We ran r2SCAN on monoclinic Cu2GeS3 in Cc and found that its high-frequency relative permittivity is 11.5, its ionic part of the relative permittivity is 2.38, its refractive index is 3.39, its birefringence is 0.243, its sub-gap reflectivity R is 0.297 and its electronic dipole polarizability is 20.4 Å³ per formula unit. We ran r2SCAN on Eu2 Ga3 Ir1 in P6_3/mmc and found that its absolute local spin moment on Eu including SOC is 6.73 Bohr magnetons.